Mn$_{2}$FeNi in Pmm2, at p = 6 GPa / LAK / density of states within about 0.2 eV of the Fermi level 1.042 states/eV per atom / mean Fermi velocity 2.268 10⁵ m/s
B3AlN3As in Amm2, at 1.5 GPa / OFR2 / density of states within about 0.2 eV of the Fermi level 0.118 states/eV per atom
La$_{7}$Zn in Fm$\bar{3}$m / GGA-PBEsol (remark: doubtful) / density of states within about 0.2 eV of the Fermi level 0.992 states/eV per atom
HfZrCN in Pmn2$_{1}$ / HSE / density of states within about 0.2 eV of the Fermi level 0.164 states/eV per atom
Cu$_{7}$In in Fm$\bar{3}$m, cell parameters taken from Pt$_{7}$In / r²SCAN / density of states within about 0.2 eV of the Fermi level 0.247 states/eV per atom
PtZn in Pmmn / SCAN+rVV10 / density of states within about 0.2 eV of the Fermi level 0.291 states/eV per atom / mean Fermi velocity 8.541 10⁵ m/s
Cd$_{2}$OTe in I$\bar{4}$2d, biaxially strained by -1.5% in the (001) plane / GGA-PBEsol / density of states within about 0.2 eV of the Fermi level 0.121 states/eV per atom / energy relative to the unstrained cell 1.165 meV/atom / mean in-plane stress, positive in tension -0.550 GPa
La3SnN2 in I4/mmm, at 3 GPa / GGA-PBEsol / density of states within about 0.2 eV of the Fermi level 0.576 states/eV per atom
CsVS$_{2}$ in C2/c, uniaxially strained by -3% along [010] / GGA-PBEsol / density of states within about 0.2 eV of the Fermi level 0.581 states/eV per atom / spin polarisation near the Fermi level -48.59 % / largest spin moment on one atom 0.334 μB / energy relative to the unstrained cell 1.618 meV/atom / uniaxial stress, positive in tension -0.600 GPa
CrB-type vanadium monoboride in Cmcm, -2.4% axial strain along [010] at fixed cross-section / LAK / density of states within about 0.2 eV of the Fermi level 0.278 states/eV per atom / mean Fermi velocity 4.030 10⁵ m/s / energy relative to the unstrained cell 12.37 meV/atom / uniaxial stress, positive in tension -17.84 GPa
PtCu$_{6}$In in P$\bar{6}$m2, at p = 2.5 GPa / r²SCAN / density of states within about 0.2 eV of the Fermi level 0.325 states/eV per atom
NbF$_{4}$ (niobium tetrafluoride) in I4/mmm, biaxially strained by +2% in the (001) plane / DFT-LDA / density of states within about 0.2 eV of the Fermi level 0.627 states/eV per atom / energy relative to the unstrained cell 11.14 meV/atom / mean in-plane stress, positive in tension 7.025 GPa
Nb$_{5}$In in P4/mmm, biaxially strained by +3.6% in the (001) plane / r2SCAN+D3(BJ)-ATM / density of states within about 0.2 eV of the Fermi level 0.736 states/eV per atom / energy relative to the unstrained cell 38.14 meV/atom / mean in-plane stress, positive in tension 8.769 GPa
Sr$_{2}$MgPd$_{4}$Sb$_{3}$ in P$\bar{4}$m2 / SCAN / density of states within about 0.2 eV of the Fermi level 0.396 states/eV per atom
Ti$_{2}$Mo$_{2}$C$_{3}$ in I4/mmm / MS-B86bl / density of states within about 0.2 eV of the Fermi level 0.519 states/eV per atom
Ru3NiCo3 in R3m / GGA-PBEsol / density of states within about 0.2 eV of the Fermi level 1.329 states/eV per atom / spin polarisation near the Fermi level -17.53 % / largest spin moment on one atom 1.483 μB
Hf$_{3}$PtZn$_{2}$ in P$\bar{3}$m1 / optB86b-vdW / density of states within about 0.2 eV of the Fermi level 0.878 states/eV per atom
RuPt in P4/mmm, cell parameters taken from FePt / r2SCAN+rVV10 / density of states within about 0.2 eV of the Fermi level 1.244 states/eV per atom / mean Fermi velocity 5.255 10⁵ m/s
BaHfAs$_{2}$(11$\bar{2}$0) surface in P6$_{3}$/mmc, film thickness 10.0 Å / rMS-RPBEl / density of states within about 0.2 eV of the Fermi level 0.205 states/eV per atom
RuNiCu$_{3}$Al$_{5}$ in P4mm / HSE / density of states within about 0.2 eV of the Fermi level 0.156 states/eV per atom
ordered Ta$_{0.5}$Nb$_{0.5}$Pt in C2/m / HSE / density of states within about 0.2 eV of the Fermi level 0.631 states/eV per atom
Sc$_{5}$FeAg$_{4}$ in P4/mmm / r²SCAN / density of states within about 0.2 eV of the Fermi level 0.714 states/eV per atom / shear modulus (Hill average) 38.26 GPa / Young's modulus (Hill average) 101.2 GPa / elastic constant C11 147.6 GPa / elastic constant C12 56.70 GPa / elastic constant C13 79.78 GPa
Zr3Ru2Pt in P4/mmm, +2% biaxial strain in the (001) plane / r2SCAN-L / density of states within about 0.2 eV of the Fermi level 0.807 states/eV per atom / energy relative to the unstrained cell 8.647 meV/atom / mean in-plane stress, positive in tension 3.395 GPa
rutile tungsten dioxide / revTPSS / density of states within about 0.2 eV of the Fermi level 0.244 states/eV per atom